Task: estimate the PET-OMAD-S+D3(BJ) (machine-learned potential) result for SiC7 in No. 215.
Answer: cell volume V (Z = 1) 53.78 Å³

Q: What does hybrid DFT (HSE06) give for ScNbGe in No. 129?
A: The cell volume V (6 atoms) is 113.6 Å³.

Task: estimate the r2SCANh result for CsAs3O4Cl2 in No. 1.
Answer: cell volume V (10 atoms) 244.6 Å³

Q: What does PET-OMAD-S+D3(BJ) (machine-learned potential) give for MgCdZnTe3 in No. 44?
A: The cell volume V (Z = 2) is 367.0 Å³.

Q: What does DFT-PBE give for Fe3Al7Ge3 in No. 194?
A: The cell volume V (26 atoms) is 374.4 Å³.

Q: What does PET-OMat-S (machine-learned potential) give for Fe3MnPtNi in No. 99?
A: The cell volume V (6 atoms) is 70.78 Å³ and the volume per atom is 11.80 Å³.

Q: What does DFT (r2SCAN) give for Mg12Bi7Sb in R-3?
A: The cell volume V (hexagonal axes) is 1882 Å³ and the number of formula units Z is 3.

Q: What does TPSS give for B1 HfC?
A: The cell volume V (8 atoms) is 99.93 Å³ and the volume per atom is 12.49 Å³.